Computed values

Compound; Symmetry; Functional; Result
CdTa2O6; Cmc21; r2SCAN; "cell volume V (36 atoms) 448.2 Å³; volume per atom 12.45 Å³"
monoclinic IrPt2TiSi4; Pm; PBE; "unit-cell volume 122.5 Å³; number of atoms in the cell 8; volume per atom 15.31 Å³"